Simulation summary

BaPdAuGa2 [P4/nmm] by DFT (r2SCAN) → abs. cross section per particle volume (small sphere in water, 400–700 nm) 28 μm²/μm³, abs. cross section per particle volume (small sphere in water, 700–1350 nm) 4.4 μm²/μm³
andradite (Ca3Fe2Si3O12) by hybrid DFT (HSE06) → bulk elastic modulus 153 GPa [experiment: bulk modulus = 159 GPa (andradite, single crystal, isothermal, static compression)]